Simulation summary

Q: What does DFT (r2SCAN) give for CdZnGe2As4 (I-4)?
A: The lowest zone-center optical phonon frequency (negative if imaginary) is 58.42 cm^-1.

Q: What does DFT-PBEsol give for HfV3Ga2N2 (P3m1)?
A: The lowest zone-center optical phonon frequency (negative if imaginary) is 84.28 cm^-1, the phonon contribution to the basal-plane electrical resistivity at 300 K is 36.89 μΩ·cm, the c-axis electron-phonon resistivity at 300 K is 230.4 μΩ·cm, the electron-phonon coupling strength λ is 0.594 and the mean free path of electrons at 300 K is 2.608 nm.

Q: What does MACE-MPA-0 (machine-learned potential) give for MgHgS2 (C2/m)?
A: The lowest zone-center optical phonon frequency (negative if imaginary) is 38.75 cm^-1.

Q: What does PET-OMat-S (machine-learned potential) give for Nb2PbC (P63/mmc) (on the lattice of Nb2GaC)?
A: The lowest zone-center optical phonon frequency (negative if imaginary) is 70.32 cm^-1.

Task: estimate the HISS result for Mg4TeSe3 (Pm-3m) (-2% biaxial strain in the (111) plane).
Answer: lowest zone-center optical phonon frequency (negative if imaginary) 61.95 cm^-1

Task: estimate the DFT-PBEsol result for MoPt (Pmma, no. 51) (+1% uniaxial strain parallel to [001]).
Answer: lowest zone-center optical phonon frequency (negative if imaginary) 95.03 cm^-1

Task: estimate the DFT (r2SCAN) result for Sr2PtSe (R-3m).
Answer: lowest zone-center optical phonon frequency (negative if imaginary) 79.62 cm^-1, κl,avg (300 K) 2.920 W/mK, in-plane (⊥ c) lattice thermal conductivity at 300 K 2.902 W/mK, lattice thermal conductivity in the c direction at 300 K 2.955 W/mK and average lattice thermal conductivity of the isotopically pure crystal at 300 K 2.942 W/mK

Task: estimate the PET-OMAD-S (machine-learned potential) result for CaSc4Ga5 (P4/mmm).
Answer: lowest zone-center optical phonon frequency (negative if imaginary) 65.27 cm^-1

Q: What does PET-OMAD-S (machine-learned potential) give for NaGaSe2 (R-3m, no. 166)?
A: The lowest zone-center optical phonon frequency (negative if imaginary) is 89.38 cm^-1.

Q: What does DFT (r2SCAN) give for InGa5BAs7 (R3m, no. 160) (-3% uniaxial strain parallel to [0001])?
A: The lowest zone-center optical phonon frequency (negative if imaginary) is 33.88 cm^-1.

Task: estimate the MACE-MPA-0+D3(BJ) (machine-learned potential) result for AlIn3P2AsSb (P1) (+1% uniaxial strain along [010]).
Answer: lowest zone-center optical phonon frequency (negative if imaginary) 59.47 cm^-1

Q: What does DFT (r2SCAN) give for MoNi (P4/mmm, no. 123)?
A: The lowest zone-center optical phonon frequency (negative if imaginary) is 179.9 cm^-1, the phonon contribution to the basal-plane electrical resistivity at 300 K is 14.79 μΩ·cm, the c-axis electron-phonon resistivity at 300 K is 19.93 μΩ·cm, the electron-phonon coupling strength λ is 0.701 and the mean free path of electrons at 300 K is 4.571 nm.

Task: estimate the DFT (r2SCAN) result for BaSrSb (P4/nmm, no. 129).
Answer: lowest zone-center optical phonon frequency (negative if imaginary) -31.92 cm^-1

Task: estimate the hybrid DFT (HSE06) result for NbTiZnIn (P4mm, no. 99).
Answer: lowest zone-center optical phonon frequency (negative if imaginary) 104.8 cm^-1

Q: What does PBEsol+SOC give for Ga2Se2Te (I4_1md, no. 109)?
A: The lowest zone-center optical phonon frequency (negative if imaginary) is 38.48 cm^-1.

Q: What does DFT (r2SCAN) give for zinc blende ZnS (+1% uniaxial strain parallel to [001])?
A: The lowest zone-center optical phonon frequency (negative if imaginary) is 271.4 cm^-1, the mean clamped-ion dielectric constant is 5.432, the n∞ (orientational average) is 2.331 and the optical birefringence (extraordinary minus ordinary) is 0.011.
When unstrained ZnS (cubic, F-43m) is measured, the electronic permittivity is 5.13. When unstrained ZnS (sphalerite, F-43m) is measured, the refractive index is 2.37 (at 589 nm). When unstrained ZnS (wurtzite, P63mc) is measured, the size of the birefringence is 0.02.

Q: What does DFT (r2SCAN) give for CdMg5S5Se (P3m1, no. 156)?
A: The lowest zone-center optical phonon frequency (negative if imaginary) is 36.68 cm^-1.

Q: What does HSE06+D3 give for CSe2 (Cmce, no. 64) (remark: doubtful: two programs disagree under rVV10)?
A: The lowest zone-center optical phonon frequency (negative if imaginary) is 19.33 cm^-1.

Q: What does DFT (r2SCAN) give for MgAg2Al2 (C2/m, no. 12)?
A: The lowest zone-center optical phonon frequency (negative if imaginary) is 68.76 cm^-1.

Q: What does hybrid DFT (HSE06) give for BAlAs2 (Pmm2, no. 25) ((001) plane strained biaxially by +3%, remaining dimensions unchanged)?
A: The lowest zone-center optical phonon frequency (negative if imaginary) is 83.83 cm^-1.

Task: estimate the DFT-PBEsol result for KBrCl2 (R-3m, no. 166) (strained +4.5% in shear between [1-100] and [0001]).
Answer: lowest zone-center optical phonon frequency (negative if imaginary) 77.15 cm^-1, mean clamped-ion dielectric constant 2.626 and n∞ (orientational average) 1.621

Task: estimate the SevenNet-0 (machine-learned potential) result for In2PAs (P3m1, no. 156) ((0001) plane strained biaxially by +2.4%, remaining dimensions unchanged).
Answer: lowest zone-center optical phonon frequency (negative if imaginary) 37.03 cm^-1

Task: estimate the DFT-PBEsol result for InGa3SbAs3 (Amm2, no. 38).
Answer: lowest zone-center optical phonon frequency (negative if imaginary) 44.07 cm^-1

Q: What does DFT (LDA) give for Ca4AsSbO (I4mm)?
A: The lowest zone-center optical phonon frequency (negative if imaginary) is 90.53 cm^-1.